- triclinic Np₃MnNa₄N₈ (P-1): DFT-r2SCAN volume 14 Å³ per atom
- monoclinic CuMgSi (C2/m): DFT-r2SCAN formation enthalpy -0.1 eV/atom
- trigonal UGd₂Li₆N₆ (P-31m): DFT-r2SCAN energy above the convex hull 0.0 meV atom⁻¹, cohesive energy 4.63 eV/atom, crystal density 6.50 g cm⁻³, SOC-corrected formation energy -1.200 eV/atom
- wurtz-stannite copper cadmium tin sulphide, aluminum substituting for tin, at the defect's most favorable μ limit: r2SCAN with HSE06 band edges energy of formation for net charge 0 with the electron chemical potential at the VBM 0.87 eV, energy of formation for net charge -1 with the electron chemical potential at the VBM 0.95 eV
- monoclinic Cu₂YS₃ (C2/m): DFT-r2SCAN unscreened free-electron (Drude) plasma energy 2.13 eV, lowest principal unscreened plasma frequency 1.61 eV, position of the lowest plasmon resonance 18.06 eV, solar energy absorption of an opaque layer 71 %, T_vis of a 10 nm film 70 %, width of the hyperbolic frequency range 0.06 eV
- C17H19MnO2 (P-1): DFT-HSE06 computed energy gap 4.1 eV
- orthorhombic AgK₂Cl₂F₂ (Cmce): DFT-r2SCAN potassium 3p occupation number per atom 6.0, band center ε_3p − E_VBM of occupied K states -12.03 eV, silver 4d occupation number per atom 9.4, band center ε_4d − E_VBM of occupied Ag states -3.03 eV, chlorine 3p occupation number per atom 5.6, band center ε_3p − E_VBM of occupied Cl states -1.94 eV
- YFe2P2 (I4/mmm): DFT-r2SCAN (remark: metallic, and in good metals electrons carry most of the heat) bulk modulus divided by modulus of rigidity 0.95, P-wave velocity V_P 6.42 km s⁻¹, sound velocity v_T (shear mode) 4.25 km s⁻¹, Debye sound velocity v_D 4.65 km s⁻¹, θ_D 575 K, minimum lattice contribution to the thermal conductivity 1.4 W m⁻¹ K⁻¹
- tetragonal Ni₂Zr₉P₄ (P4/mbm): DFT-r2SCAN Zr phonon band center 160 cm⁻¹, Ni phonon band center 174 cm⁻¹, P phonon band center 291 cm⁻¹
- monoclinic CeBr₈ (C2/c): r2SCAN+rVV10 cohesive energy 2.73 eV/atom, crystal density 4.05 g cm⁻³
- monoclinic C₇F₅N (Pc): HSEsol computed minimum direct energy gap 4.870 eV
- monoclinic ordered Ga₀.₅Al₁.₅O₃ (Pc): DFT-r2SCAN formation enthalpy -3.0 eV/atom
- tetragonal Rh₂ScSi₂ (I4/mmm): DFT-PBEsol frequency of the lowest Γ-point optical mode (negative values denote imaginary frequencies) 144.2 cm⁻¹, phonon resistivity ρ_ph perpendicular to c at T = 300 K 23.97 uOhm cm, phonon contribution to the c-axis resistivity at 300 K 10.80 uOhm cm, electron-phonon interaction constant lambda 0.277, electron mean free path (EMFP) at 300 K 9.357 nm
- SrY2S4 (Pnma), Zr on Y's site, site 4c at 0.08 0.25 0.9: r2SCAN with HSE06 band edges (remark: further charges may be stable) emission bandwidth at 300 K for hole capture by a center of charge 0 0.37 eV
- monoclinic Ga₄Pt₂Sr₃ (C2/m): DFT-r2SCAN platinum 5d occupation number per atom 9.1, normalized first moment of the occupied Pt 5d projected density of states about E_F -3.27 eV, gallium 4s occupation number per atom 1.4, normalized first moment of the occupied Ga 4s projected density of states about E_F -6.22 eV, gallium 4p occupation number per atom 2.5, normalized first moment of the occupied Ga 4p projected density of states about E_F -2.27 eV
- monoclinic InLaCa₂Se₄ (P2/m): r2SCAN+rVV10 elastic modulus c11 82.8 GPa, elastic modulus c12 24.5 GPa, elastic modulus c13 41.0 GPa, elastic modulus c22 80.9 GPa, elastic modulus c23 34.2 GPa, elastic modulus c33 72.9 GPa
- Ba4SbSe2Br (I4/mmm): DFT-HSE06 directional harmonic mean hole mass ⟨1/m_h*⟩⁻¹ 0.364 m_e
- fcc Rh(111)/trigonal TiS₂(0001) junction: r2SCAN+rVV10 shortest distance across the interface 2.29 angstrom, interface dipole -0.617 eV
- hexagonal TiZr₆Sb₂ (P-62m): DFT-r2SCAN absorption cross section per unit volume of a small sphere in water from 400 to 700 nm 15 μm²/μm³, absorption cross section per unit volume of a small sphere in water from 700 to 1350 nm 4.1 μm²/μm³
- trigonal CoLi₂O₂ (P-3m1): r2SCAN+U crystal density 4.07 g cm⁻³, energy relative to competing phases 6 meV atom⁻¹
- monoclinic tantalum(IV) telluride (TaTe₂) (C2/c): r2SCAN+D4 interlayer slip barrier per unit area 0.40 meV/Å², interlayer sliding barrier (at the harder gap if there are two) 0.40 meV/Å²
- monoclinic Hg₁₆Mg₁₆CuS₃₂ (P2), non-spin-polarized: DFT-r2SCAN crystal density 4.94 g cm⁻³, cohesive energy 2.93 eV/atom, N(E_F) 0.046 per eV per atom
- monoclinic VMgLa₂O₆ (P2₁/c): r2SCAN+U energy separation to the next valence band of the same spin 0.00 eV
- HfPtPd2 (I4/mmm): HSE12s computed energy gap 0.0 eV
- tetragonal Nb₄O₅(100)/tetragonal CuInSe₂(110) junction: r2SCAN+rVV10 shortest distance across the interface 2.21 angstrom, interface dipole -0.446 eV
- cubic ScF₃(110)/tetragonal CuGaS₂(101) junction: r2SCAN+rVV10 work of separation 0.703 J m-2, shortest distance across the interface 1.89 angstrom, interface dipole 1.44 eV
- FeAlGe (P42/mmc): TM density of states within about 0.4 eV of the Fermi energy 0.670 states/eV per atom
- trigonal PtSeS (P3m1), CB electrons: HSE06 + spin-orbit coupling Seebeck coefficient at 300 K and a carrier concentration of 1e+18 cm⁻³ -520 μV K⁻¹, Seebeck coefficient at 300 K and a carrier concentration of 1e+19 cm⁻³ -326 μV K⁻¹, Seebeck coefficient at 300 K and a carrier concentration of 1e+20 cm⁻³ -160 μV K⁻¹, Seebeck coefficient at 300 K and a carrier concentration of 1e+21 cm⁻³ -82 μV K⁻¹
- Fm-3m Fe3Al(111) on P63/mmc Pr(0001): r2SCAN+rVV10 work of separation 2.88 J m-2, shortest distance across the interface 2.58 angstrom, Φ(film) − Φ(substrate) 0.45 eV
- C6H4N2O4 (P21/c): r2SCAN+rVV10 elastic modulus c11 25.4 GPa, elastic modulus c12 15.5 GPa, elastic modulus c13 14.3 GPa, elastic modulus c22 21.8 GPa, elastic modulus c23 12.6 GPa, elastic modulus c33 17.2 GPa
- orthorhombic Rh₂GeS₅ (Pnnm): r2SCAN+rVV10 total magnetic moment per atom 0.0 μB per atom
- K2ThI6 (P-31m): r2SCAN+rVV10 band center ε_5p − E_VBM of occupied I states -0.96 eV